Computed values

With r2SCAN+U shifted to the HSE06 gap, we obtain for RbCaTiF6 (space group Imma) a refractive index at 589 nm for light polarized along a of 1.46, an index of refraction along b at a wavelength of 589 nm of 1.49 and a refractive index nc at 589 nm of 1.48.
Calculations on Na2In2Se3S (space group C2) with r2SCAN+rVV10 shifted to the HSE06 gap yield a refractive index at 589 nm for light polarized at 16° to a of 2.33, an index of refraction along b at a wavelength of 589 nm of 2.39 and a n(589 nm) at 17° from c of 2.40.